We ran r2SCAN on orthorhombic CoFe$_5$Ta$_6$ (space group Immm, No. 71) and found that its spontaneous magnetization is 0.45 T and its spin polarization at the Fermi level is 66 %.
We ran r2SCAN on Zr4P3O (space group Cmmm) and found that its crystallographic density D$_x$ is 5.806 g/cc, its mean nearest-neighbour distance is 2.505 Å, its cell length a is 7.268 Å, its lattice constant b is 10.25 Å, its c-axis length is 3.637 Å and its average of the 6 shortest interatomic distances from the P site is 2.600 Å.
We ran HSE06 on a vacancy of Ga next to a vacancy of O in InGaZnO4 (space group P2/m) (an ordered alloy) and found that its metastable (+1/0) thermodynamic transition level above the valence band edge is 0.86 eV and its metastable donor ionization energy (+1/0) is 2.13 eV.
We ran r2SCAN on Bi3Mo2SbO12 (space group P1) (temperature: 900, doping: 19) and found that its n-type complexity factor N$_v$*K* at 900 K and n = 10¹⁹ cm⁻³ is 0.7, its n-type power factor anisotropy at 900 K (best-axis peak over worst-axis value at the same doping) is 47.9, its N$_v$*K* for 10¹⁹ holes/cm³ at T = 900 K is 0.2 and its ratio of the maximum p-type power factor along the best axis to the worst-axis power factor at the same carrier concentration and 900 K is 9.6.